Calculated properties

When TiV2O7 (C2) is calculated with r2SCAN, harmonic, at constant volume, the molar heat capacity at constant volume at 298 K (harmonic, r²SCAN) is 180 J/(mol K). We ran PBEsol+DMFT on Al₂CuTi (P4/mmm, No. 123) and found that its electronic specific heat coefficient is 4.820 mJ/(mol K²). We ran r²SCAN on HfNbCAs (P-3m1) and found that its E_hull is 0.0 meV/atom, its E_coh per atom is 6.78 eV atom⁻¹, its Fermi-level density of states is 0.16 per eV per atom, its bare electronic specific heat coefficient γ is 1.56 mJ/(mol K²), its crystallographic density Dx is 9.91 g/cm3 and its spin-orbit-corrected formation energy per atom is -0.956 eV atom⁻¹. When Sc₄As₃Se (Cmmm, No. 65) is calculated with r2SCAN, harmonic, at constant volume, the molar heat capacity at constant volume at 298 K (harmonic, r²SCAN) is 186.4 J/(mol K). When Fe₂Pr₅O₁₂ (C2/m, No. 12) is calculated with r2SCAN+U, the E_hull is 77 meV/atom, the Fermi-level density of states is 0.13 per eV per atom, the bare electronic specific heat coefficient γ is 5.5 mJ/(mol K²), the crystallographic density Dx is 6.07 g/cm3 and the μ_net without 4f moments is 7 μB per formula unit. When Bi₂SnAu₄Sb (I4/mmm, No. 139) is calculated with r2SCAN+rVV10, the E_hull is 46 meV/atom, the E_coh per atom is 3.33 eV atom⁻¹, the Fermi-level density of states is 0.40 per eV per atom, the bare electronic specific heat coefficient γ is 7.60 mJ/(mol K²), the crystallographic density Dx is 12.54 g/cm3 and the spin-orbit-corrected formation energy per atom is 0.032 eV atom⁻¹. When IrY₆S₅ (C2/m, No. 12) is calculated with r2SCAN, harmonic, at constant volume, the molar heat capacity at constant volume at 298 K (harmonic, r²SCAN) is 280 J/(mol K). When NbCr₂Se₆ (C2/m, No. 12) is calculated with r2SCAN+rVV10, the E_hull is 49 meV/atom, the E_coh per atom is 4.16 eV atom⁻¹, the Fermi-level density of states is 0.34 per eV per atom, the bare electronic specific heat coefficient γ is 7.29 mJ/(mol K²) and the crystallographic density Dx is 5.66 g/cm3. We ran r²SCAN on PtMnBaO₆ (P312, No. 149) and found that its constant-volume heat capacity (Cv, 50 K) is 34.2 J/(mol K), its constant-volume heat capacity (Cv, 100 K) is 72.0 J/(mol K), its constant-volume heat capacity (Cv, 200 K) is 133.2 J/(mol K), its constant-volume heat capacity (Cv, 298 K) is 170.1 J/(mol K), its constant-volume heat capacity (Cv, 600 K) is 207.9 J/(mol K) and its constant-volume heat capacity (Cv, 1000 K) is 217.8 J/(mol K). We ran r²SCAN on Pt₆UY (P4/mmm, No. 123) and found that its E_hull is 0.0 meV/atom, its E_coh per atom is 6.45 eV atom⁻¹, its Fermi-level density of states is 0.62 per eV per atom, its bare electronic specific heat coefficient γ is 11.68 mJ/(mol K²), its crystallographic density Dx is 17.78 g/cm3 and its spin-orbit-corrected formation energy per atom is -0.970 eV atom⁻¹. When TeOF₂ (P2₁, No. 4) is calculated with r2SCAN+rVV10, the static bulk modulus B0 is 29 GPa, the bulk modulus (0 K) is 28 GPa, the bulk modulus (300 K) is 24 GPa, the heat capacity Cp at room temperature is 83.2 J/(mol K) and the specific heat capacity at room temperature is 0.457 J/g·K. We ran r2SCAN+rVV10 on Sc₄Te₅S (C2/m, No. 12) and found that its phonon entropy at 50 K is 51 J/(mol K), its phonon entropy at 100 K is 145 J/(mol K), its phonon entropy at 200 K is 286 J/(mol K), its phonon entropy at 298 K is 379 J/(mol K), its phonon entropy at 600 K is 549 J/(mol K) and its phonon entropy at 1000 K is 676 J/(mol K). When YAu2Zn9 (I41/amd) is calculated with r²SCAN, the E_hull is 0.0 meV/atom, the E_coh per atom is 2.33 eV atom⁻¹, the Fermi-level density of states is 0.23 per eV per atom, the bare electronic specific heat coefficient γ is 6.5 mJ/(mol K²), the crystallographic density Dx is 9.27 g/cm3 and the spin-orbit-corrected formation energy per atom is -0.321 eV atom⁻¹. When TaHfBa₂O₆ (Fm3̄m, No. 225) is calculated with PET-OMAD-S (machine-learned potential), the lowest optical phonon frequency at Γ (imaginary shown as negative) is 107.7 cm⁻¹, the mean linear thermal expansivity at room temperature is 8.189 ×10⁻⁶ K⁻¹, the macroscopic Grüneisen parameter at room temperature is 1.790, the CP(T = 300 K) is 210.0 J/(mol K) and the entropy at 298.15 K is 243.9 J/(mol K). We ran r²SCAN on RuNi₆Ca₃B₂ (R3̄m, No. 166) and found that its E_hull is 42 meV/atom, its E_coh per atom is 4.66 eV atom⁻¹, its Fermi-level density of states is 0.73 per eV per atom, its bare electronic specific heat coefficient γ is 20.6 mJ/(mol K²) and its crystallographic density Dx is 6.11 g/cm3. When 2H-AgGaO2 (P63/mmc) is calculated with r²SCAN, the phonon entropy at 50 K is 7.6 J/(mol K), the phonon entropy at 100 K is 24.8 J/(mol K), the phonon entropy at 200 K is 59.2 J/(mol K), the phonon entropy at 298 K is 88.0 J/(mol K), the phonon entropy at 600 K is 149.2 J/(mol K) and the phonon entropy at 1000 K is 198.0 J/(mol K). We ran r²SCAN on SnSc₃ (I4/mmm, No. 139) and found that its E_hull is 55 meV/atom, its E_coh per atom is 4.29 eV atom⁻¹, its Fermi-level density of states is 0.95 per eV per atom, its bare electronic specific heat coefficient γ is 8.92 mJ/(mol K²), its crystallographic density Dx is 4.58 g/cm3 and its spin-orbit-corrected formation energy per atom is -0.455 eV atom⁻¹. We ran r2SCAN+rVV10 on lead formate (C2H2O4Pb) (P2₁2₁2₁, No. 19) and found that its phonon entropy at 50 K is 23.4 J/(mol K), its phonon entropy at 100 K is 65.7 J/(mol K), its phonon entropy at 200 K is 134.1 J/(mol K), its phonon entropy at 298 K is 182.7 J/(mol K), its phonon entropy at 600 K is 285.3 J/(mol K) and its phonon entropy at 1000 K is 377.1 J/(mol K). We ran r²SCAN on ZnPt₂La (Pmmn, No. 59) and found that its E_hull is 50 meV/atom, its E_coh per atom is 5.16 eV atom⁻¹, its Fermi-level density of states is 0.35 per eV per atom, its bare electronic specific heat coefficient γ is 3.32 mJ/(mol K²), its crystallographic density Dx is 11.9 g/cm3 and its spin-orbit-corrected formation energy per atom is -0.933 eV atom⁻¹. When AuZn3 with Pd on 3 of 8 Au sites and Bi on 12 of 24 Zn sites is calculated with r²SCAN (remark: it fails the test of stability), the volume change vs. the unreacted elements is -2.06 %, the energy of formation ΔEf is -0.0562 eV/atom and the energy above the convex hull of competing phases is 0.1430 eV/atom. When K3TaF8 (P63mc) is calculated with r²SCAN, the phonon entropy at 50 K is 43 J/(mol K), the phonon entropy at 100 K is 120 J/(mol K), the phonon entropy at 200 K is 250 J/(mol K), the phonon entropy at 298 K is 347 J/(mol K), the phonon entropy at 600 K is 539 J/(mol K) and the phonon entropy at 1000 K is 688 J/(mol K). When WNb₂Ta (P4/mmm, No. 123) is calculated with r²SCAN, the E_hull is 41 meV/atom, the E_coh per atom is 7.21 eV atom⁻¹, the Fermi-level density of states is 1.07 per eV per atom, the bare electronic specific heat coefficient γ is 10.08 mJ/(mol K²), the crystallographic density Dx is 13.13 g/cm3 and the spin-orbit-corrected formation energy per atom is -0.006 eV atom⁻¹. When Al₃Nb₂Sc₄C₃ (C2/c, No. 15) is calculated with r²SCAN, the E_hull is 72 meV/atom, the E_coh per atom is 5.82 eV atom⁻¹, the Fermi-level density of states is 0.49 per eV per atom, the bare electronic specific heat coefficient γ is 13.8 mJ/(mol K²) and the crystallographic density Dx is 4.08 g/cm3. We ran r²SCAN on Fe2Al13 (P-1) and found that its E_hull is 80 meV/atom, its E_coh per atom is 3.78 eV atom⁻¹, its Fermi-level density of states is 0.37 per eV per atom, its bare electronic specific heat coefficient γ is 13.1 mJ/(mol K²) and its crystallographic density Dx is 3.44 g/cm3.